Simulation summary

C14H14Br4O5 (space group P-1)
functional: r2SCAN+rVV10
electrons per atom (filled shells, Br 4p): 5.0
band centre from the valence band top (filled shells, Br 4p): -2.78 eV

Sr2NiZrO6 (space group Fm-3m, cubic)
functional: r2SCAN+U
mean electron effective mass: 0.47 m_e

GeP2Se6 (space group R3, rhombohedral)
functional: r2SCAN+rVV10 and r2SCAN
electron Frohlich coupling: 0.357
electron polaron binding: 7.9 meV
electron polaron mass: 0.21 m_e
hole Frohlich coupling: 0.953
hole polaron binding: 21 meV
hole polaron mass: 1.5 m_e

Ti2NbAl5(100) (space group I4/mmm, tetragonal), 9.8 Å film
functional: DFT (PBEsol)
work function: 4.22 eV

ZrS3(001)/CaMg2As2(0001) interface
functional: r2SCAN+rVV10
work of separation: 0.65 J/m²
shortest distance across: 2.60 Å
interface dipole: 1.09 eV

Cu2ZnSnSe2S2(010) (space group Fmm2, orthorhombic), terminated by ZnSnS2 over Se, from the bulk band edges
functional: hybrid DFT (HSE06)
surface electron affinity: 4.66 eV

LiZnAsS4 (space group I-4, tetragonal)
functional: DFT (r2SCAN)
distance to the next valence band: 0.40 eV

Y4SnSeS2 (space group P2/m, monoclinic)
functional: DFT (r2SCAN)
band centre from the Fermi level (filled shells, Se 4p): -4.69 eV
electrons per atom (filled shells, S 3p): 4.7
band centre from the Fermi level (filled shells, S 3p): -5.30 eV

Fe4CoAl5 (space group P4/mmm, tetragonal), no spin
functional: DFT (r2SCAN)
density: 6.08 g/cm³
cohesive energy: 4.30 eV/atom
states at Fermi level: 1.157 per eV per atom

Mg4IrZn (space group I4/mcm, tetragonal)
functional: DFT (r2SCAN)
formation energy: -0.24 eV/atom

Mg3GeSe4 (space group P4/nmm, tetragonal)
functional: hybrid DFT (HSE06)
theoretical band gap: 0.88 eV

SrCu3As2 (space group C2/m, monoclinic)
functional: DFT (r2SCAN)
plasma frequency: 3.16 eV
rms Fermi velocity: 4.99 ×10⁵ m/s
resistivity times mean free path: 26.0 ×10⁻¹⁶ Ω m²
lowest plasma frequency: 2.00 eV
highest plasma frequency: 3.95 eV
resistivity times mean free path along best axis: 17.4 ×10⁻¹⁶ Ω m²

Pd2In (space group Pnma)
functional: DFT (r2SCAN)
interband ε2 (0.5 eV): 56
interband ε2 (0.75 eV): 34
interband ε2 (1 eV): 43
interband ε2 (1.25 eV): 32
interband ε2 (1.5 eV): 21
interband ε2 (2 eV): 13

MgCr2Ir3 (space group P4/mmm, tetragonal)
functional: DFT (r2SCAN)
plasma frequency: 4.27 eV
rms Fermi velocity: 3.92 ×10⁵ m/s
resistivity times mean free path: 12.5 ×10⁻¹⁶ Ω m²
lowest plasma frequency: 2.40 eV
highest plasma frequency: 4.94 eV
resistivity times mean free path along best axis: 9.68 ×10⁻¹⁶ Ω m²

Ta2O5 (space group Cm, monoclinic)
functional: DFT (r2SCAN)
strongest Raman line: 579 cm-1
strongest Raman line percent of area: 8
strongest Raman line efficiency: 90 ×10⁻⁹ per cm per sr
total Raman efficiency: 1100 ×10⁻⁹ per cm per sr
mean electronic permittivity: 4.83
lab value: Ta2O5 (phase not stated): electronic permittivity = 4.84 (from refractive index squared)

CdSnS2 (space group P4/mmm)
functional: optB88-vdW
lowest optical phonon at the zone centre (negative if imaginary): 38.67 cm⁻¹

CaMg2Zn (space group P4/nmm)
functional: DFT (r2SCAN)
mean Bader basin volume (Ca): 16.1 Å³
mean Bader basin volume (Mg): 18.9 Å³
mean Bader basin volume (Zn): 43.7 Å³

AuAg12In2Sn (space group P4mm, tetragonal)
functional: DFT (PBEsol)
density of states within about 0.4 eV of the Fermi level: 0.290 states/eV per atom

NiP2Se6 (space group C2)
functional: r2SCAN+rVV10
electron mass within layers: 1.2 m_e
electron density of states mass: 2.5 m_e
effective density of conduction states at 300 K: 9.8e+19 per cm³
distance to the next conduction band: 0.25 eV
hole mass: 0.88 m_e
hole mass within layers: 0.64 m_e

MoNb2CN2 (space group I4/mmm, tetragonal)
functional: hybrid DFT (HSE06)
volume: 10.5 Å³/atom

MgCu2-type ZrFe2(100), terminated by 2 Fe over Zr
functional: DFT (r2SCAN)
work function: 3.89 eV

EuLuF5 (space group C2/c, monoclinic)
functional: DFT (r2SCAN)
magnetisation: 0.88 T

Gd2S3-type Y2O3, hydrogen interstitial
functional: r2SCAN with HSE06 band edges
transition level above valence band (+1/-1): 3.28 eV
transition level below conduction band (+1/-1): 1.00 eV

Zr3PdZn2 (space group P4mm)
functional: DFT (r2SCAN)
interband ε2 (3 eV): 14
interband ε2 (5 eV): 9.2

gamma-Cu3Sn (space group Fm-3m)
functional: DFT (r2SCAN)
mean Bader basin volume (Cu): 12.8 Å³
mean Bader basin volume (Sn): 18.0 Å³

Ag3BiS3 (space group R3c, rhombohedral), p-type conduction
functional: r2SCAN + spin-orbit coupling
remark: The undoped crystal's own electrons and holes change the coefficient by 10 μV/K or more up to 10¹⁸ per cm³ at 900 K, and the second set's often at heavier doping and lower temperature too. Those values hang on the gap, and on giving electrons and holes the same relaxation time. r2SCAN usually makes a gap too narrow. HSE06 gives these bands a gap of 1.28 eV
highest power factor over relaxation time (300 K): 3.0 ×10¹⁰ W/(m K² s)
highest power factor over relaxation time (600 K): 8.3 ×10¹⁰ W/(m K² s)
highest power factor over relaxation time (900 K): 14 ×10¹⁰ W/(m K² s)

Ta3Sb2S6 (space group P63/mcm)
functional: DFT (r2SCAN)
mean interband ε2 from 800 to 2500 nm: 7.7

BaSr5Au4 (space group C2/m)
functional: DFT (r2SCAN)
unscreened plasma energy of free electrons: 2.58 eV
least unscreened plasma energy over polarisations: 2.17 eV
lowest plasmon: 9.30 eV
plasmonic quality −ε1/ε2 at 633 nm: 1.2
sunlight absorbed by an opaque piece: 37 %
daylight through a 10 nm film: 60 %

ordered Mg0.5Zn0.5S (space group R3m, rhombohedral)
functional: DFT (r2SCAN)
electron Frohlich coupling: 0.707
electron polaron binding: 33 meV
electron polaron mass: 0.25 m_e
hole Frohlich coupling: 1.47
hole polaron binding: 69 meV
hole polaron mass: 1.2 m_e

Mg2HgS3 (space group Fdd2, orthorhombic), missing sulfur atom, site 16b at 0.01 0.08 0.88
functional: hybrid DFT (HSE06)
transition level above valence band (+2/0): 1.51 eV
transition level below conduction band (+2/0): 1.24 eV
transition level above valence band (0/-2): 2.70 eV
transition level below conduction band (0/-2): 0.05 eV

BeCdGe2P4 (space group I-4, tetragonal), missing cadmium atom, in the growth that favours it most
functional: r2SCAN with HSE06 band edges
remark: further charges may be stable
formation energy with Fermi level in mid gap: 1.78 eV

tetragonal Zn2TiO4, chlorine-for-oxygen substitution, site 8d at 0.02 0.26 0.25
functional: r2SCAN with HSE06 band edges
remark: further charges may be stable
transition level above valence band (+1/0): 3.53 eV
transition level below conduction band (+1/0): 0.63 eV